At the DFT (r2SCAN) level, a (101) slab of TaFeGe (Pnma, no. 62) (top layer TaGe, then Ta) shows an on-site magnetic moment μ of the outermost Fe atoms of 2.79 μB.

According to DFT (r2SCAN), Zr4WC5 (R-3m, no. 166) has a Bader volume averaged over Zr sites of 11.3 Å3, a Bader volume averaged over W sites of 12.3 Å3 and a Bader volume averaged over C sites of 13.4 Å3.

According to WC, TaNb3C2As2 (P3m1) (on the lattice of TaNb3C2P2) has an average DOS within approximately ±0.2 eV of the Fermi level of 0.309 states/eV per atom.

According to optB86b-vdW, tantalum-site niobium (NbTa) (6-fold site) in Zr2Ta4C5Si (Pm, no. 6) (1 in 8) has an average DOS within approximately ±0.4 eV of the Fermi level of 0.315 states/eV per atom.

At the r2SCAN+rVV10 level, Ba3LaBiS6 (R-3c, no. 167) (at 300 K) shows a frequency at 50% cumulative lattice thermal conductivity for 100 nm grains of 45 cm⁻¹ and a frequency at 90% cumulative lattice thermal conductivity for 100 nm grains of 132 cm⁻¹.

According to DFT (r2SCAN), SrNiIr (Imma, no. 74) has a formation energy per atom of -0.2 eV atom⁻¹.

According to r2SCAN+rVV10 and r2SCAN, InSe3 (P1) has a peak center of the strongest Raman line of 228 cm⁻¹, a percentage contribution of the strongest mode to the total integrated Raman intensity of 15, an absolute Raman efficiency of the dominant peak of 12000 ×10⁻⁹ per cm per sr, a Raman scattering efficiency integrated over the whole spectrum of 84000 ×10⁻⁹ per cm per sr and an average electronic dielectric constant of 8.09.

At the DFT (r2SCAN) level, the 155Gd Mössbauer spectrum of GdAl (Cmcm, no. 63) shows a Gd Mössbauer isomer shift with respect to a source in SmPd3 of 0.30 mm/s, a Gd Mössbauer quadrupole coupling constant e²qQ of -3.96 mm/s, an EFG tensor eigenvalue V_zz for Gd of -8.99 ×10²¹ V/m² and a (V_xx − V_yy)/V_zz at the Gd site of 0.92.

According to r2SCAN, with faces that a learned potential relaxed and DFT didn't, Ti6IrSi (Pm-3, no. 200) has an E_f (5 nm NP, from slabs relaxed by MLIP, not DFT) of -0.254 eV atom⁻¹.

According to r2SCAN+rVV10 with HSE06 band edges, C2221 BaNb2O6(010) on Pnma K2SO4(010) has a valence band lineup (BaNb2O6 measured from K2SO4) of 0.15 eV and a conduction band lineup (BaNb2O6 measured from K2SO4) of -3.09 eV.

According to DFT (r2SCAN), ordered Cd0.2Hg0.6Mg0.2Se (Imm2, no. 44) (at 4.5 GPa) has a maximum first-shell Cd–neighbour separation r_max of 2.594 Å and a relative change in volume ΔV/V_0 of -7.259 %.

According to DFT (PBEsol), CdLuAsS (R3m, no. 160) (remark: doubtful) has an average electronic part of the relative permittivity of 7.064 and a polarization-averaged long-wavelength refractive index of 2.658.